DFT results

formula; space group; method; remark; result
GdSi; Pnma, orthorhombic; RPBE; -; "conventional cell volume 183.1 Å³; number of atoms in the cell 8"
TiRu2MoN4; P3m1; MACE-MPA-0 (machine-learned potential); -; volume of the conventional unit cell (8 atoms) 77.56 Å³
BeCN₂; Pnma, orthorhombic; r2SCAN; -; "conventional cell volume (16 atoms) 123.5 Å³; volume per atom 7.720 Å³"
CuRb₂Cl₄; Cmce, orthorhombic; r2SCAN+U+rVV10; -; "volume of the conventional unit cell 775.9 Å³; number of atoms in the cell 28"
AgPtCd₆; Amm2, orthorhombic; r2SCAN+D3(BJ); -; "unit cell volume 321.6 Å³; number of atoms in the cell 16"
MnCsCl₄; R3̄, rhombohedral; PBE; -; unit cell volume (hexagonal axes, 54 atoms) 1753 Å³
Cr2RuRh; Cm; r2SCAN; -; "cell volume 108.0 Å³; number of formula units Z 2; volume per atom 13.50 Å³"
In₂Ni₄ReMn; P4/mmm, tetragonal; PBE; -; "unit-cell volume 113.0 Å³; number of formula units Z 1"
stishovite (SiO₂); -; LDA; -; unit cell volume (Z = 2) 45.94 Å³
SnSrSeS; Cm, monoclinic; HSE06; -; "conventional cell volume 454.1 Å³; number of atoms in the cell 16; volume per atom 28.38 Å³"
TiSi; Cmmm; PBEsol; -; "cell volume V 56.45 Å³; number of formula units Z 2"
Pb₆SnSi; P3m1, trigonal; HSE06; -; "volume of the conventional unit cell 301.6 Å³; number of formula units Z 1"
ZnAl₂Fe₉; P3̄m1, trigonal; PBEsol; -; "cell volume 139.1 Å³; number of formula units Z 1"
Mn₄Mg₄Si₃Ge; I4mm, tetragonal; HISS; "not the ground state; doubtful"; "conventional cell volume 445.0 Å³; number of formula units Z 2"
VS₂; P3̄m1, trigonal; rev-vdW-DF2; -; "conventional cell volume 50.08 Å³; number of formula units Z 1"
CaGa2P2O7; R32; PBEsol; -; "cell volume V (hexagonal axes) 529.3 Å³; number of formula units Z 3; volume per atom 14.70 Å³"
BaCs₄F₆; R3̄c, rhombohedral; r2SCAN; -; volume of the conventional unit cell (hexagonal axes, 66 atoms) 1711 Å³
AsP; P3m1, trigonal; r2SCANh; -; volume of the unit cell (Z = 1) 50.52 Å³
V₄O₅F₇; P1, triclinic; r2SCAN+rVV10; -; "volume of the conventional unit cell 188.0 Å³; number of atoms in the cell 16"
2H-Ag; -; PET-MAD-S 1.6 (machine-learned potential); -; cell volume (2 atoms) 34.94 Å³
PtLiAgSb; F-43m; HSE06; -; "cell volume 272.6 Å³; number of formula units Z 4"
NbHfCN; P4/mmm, tetragonal; r2SCAN; -; cell volume (4 atoms) 45.94 Å³
Zn₂AgY₃; P3̄m1, trigonal; SOGGA; -; "unit-cell volume 132.7 Å³; number of formula units Z 1"
ZnAg₂GeS₄; Pc, monoclinic; r2SCAN; -; "unit cell volume 344.8 Å³; number of formula units Z 2"
Sc₂Ag₂SSe₃; C2, monoclinic; HISS; -; "volume of the unit cell 430.8 Å³; number of atoms in the cell 16; volume per atom 26.93 Å³"
MoGe; P213; PET-OMat-S (machine-learned potential); -; "conventional cell volume 124.8 Å³; number of formula units Z 4"
BaSn2O3; Imma; HSE06; -; "unit-cell volume 518.7 Å³; number of formula units Z 4"
ZrMgK₂Se₃S; P1, triclinic; HSE06; -; volume of the conventional unit cell (16 atoms) 407.7 Å³
Au₄As₅P; Cm, monoclinic; PBEsol; -; "volume of the unit cell 427.7 Å³; number of formula units Z 2"
Ba5(BO3)3F; Pnma; optB86b-vdW; -; "unit cell volume 1151 Å³; number of formula units Z 4"
RhZnBi4; P4/mmm; optB88-vdW; -; "unit cell volume (6 atoms) 171.9 Å³; volume per atom 28.64 Å³"
Cr₃Ta₅; P4/mmm, tetragonal; PET-OMat-S (machine-learned potential); -; "conventional cell volume 125.8 Å³; number of atoms in the cell 8"